Computed values

* ZrMn4Ga8 in I4/mmm: r²SCAN calculated density 7.40 g/cm³, energy relative to the most stable decomposition products 83 meV/atom, cohesive energy 3.41 eV per atom, total density of states (TDOS) at E<sub>F</sub> 0.53 per eV per atom
* Ba3Al2PuO8 in P-3m1: r2SCAN+U fully spin-polarised energy range at the top of the valence band 0.28 eV, CBM offset between the two spin channels 1.09 eV
* Ba2Ag2SnAs in P-6m2: GGA-PBEsol lowest ω<sub>opt</sub>(Γ) (< 0 if imaginary) 49.27 1/cm, phonon-limited in-plane resistivity ρ<sub>ab</sub> at room temperature 43.44 μΩ-cm, phonon-limited electrical resistivity ρ<sub>c</sub> at room temperature 2429 μΩ-cm, EPC constant λ 0.488, 300 K electron mean free path 9.076 nm
* NbTi<sub>3</sub>C<sub>2</sub>N<sub>2</sub> in I4/mmm: r2SCAN+D3(BJ) DOS within ~0.2 eV of E<sub>F</sub> 0.337 states/eV per atom
* Ag2ZnSiTe4 in I-4: phonons at Γ and the response to a field (r2SCAN) static relative permittivity supplied to AMSET 11.3, effective polar optical phonon energy 21 meV
* CaMg2Bi2 in P-3m1, +1.5% biaxial strain in the (0001) plane, other dimensions held: vdW-DF3-opt2 strain energy per atom 3.867 meV/atom, mean in-plane stress (negative in compression) 1.365 GPa
* YTaN<sub>2</sub> in Pnma, neutral Y vacancy (VY), Y-rich: r²SCAN formation energy before geometry optimization 5.28 eV, total magnetic moment change ΔM 0.0 μB
* Ba<sub>2</sub>CaSeO<sub>6</sub> in Fm-3m: HSE V/N 13.7 A^3/atom
* Cr<sub>3</sub>Si/GaN(000-1) interface: r2SCAN with HSE06 band edges (remark: this method failed its lab check) n-type SBH 0.65 eV, p-type SBH 2.50 eV
* B2 VRu in Pm-3m, started as P4/mmm: WC DOS within ~0.2 eV of E<sub>F</sub> 1.673 states/eV per atom, mean carrier speed at the Fermi energy 2.996 10⁵ m/s
* HgGa4As4S in R3m: r²SCAN shear modulus G 40 GPa, Young's modulus 101 GPa
* Ho<sub>2</sub>CoIn<sub>8</sub>(001) surface in P4/mmm, outermost layer 2 In, subsurface Co and, on the other side, outermost layer HoIn, subsurface 2 In: r²SCAN mean specific surface energy 0.93 J/m², mean direction-averaged surface stress (tensile positive) 1.5 N/m
* LiPdPt<sub>6</sub> in Fm-3m: r²SCAN number of electrons in occupied 4d states per Pd atom 9.2, normalized first moment of the occupied Pd 4d projected density of states about E<sub>F</sub> -3.16 eV, number of electrons in occupied 5d states per Pt atom 9.0, normalized first moment of the occupied Pt 5d projected density of states about E<sub>F</sub> -3.34 eV
* monoclinic dysprosium oxide in C2/m, O vacancy (VO), site 4i at 0.03 0 0.66, in the growth that favours it most: r2SCAN with HSE06 band edges charge-state +2 formation energy (E<sub>F</sub> at the VB maximum) -7.35 eV, charge-state +1 formation energy (E<sub>F</sub> at the VB maximum) -3.67 eV, charge-state 0 formation energy (E<sub>F</sub> at the VB maximum) 0.66 eV, charge-state -1 formation energy (E<sub>F</sub> at the VB maximum) 5.77 eV, charge-state -2 formation energy (E<sub>F</sub> at the VB maximum) 11.14 eV
* BaTiSeS2 in C2221: r²SCAN reflectivity for light of wavelength 450 nm 29 %, reflectivity for light of wavelength 550 nm 32 %, reflectivity for light of wavelength 633 nm 32 %, reflectivity for light of wavelength 650 nm 32 %
* Ag4AuBr5 in R3m: r2SCAN+rVV10 electron effective mass in the ab plane 0.093 mₑ, electron effective mass along c 0.53 mₑ